Computed values

Formula & Space group & Functional & Highest infrared-active longitudinal optical mode frequency [cm⁻¹] \\
\hline
RhAsSe & P213 & r2SCAN meta-GGA & 290 \\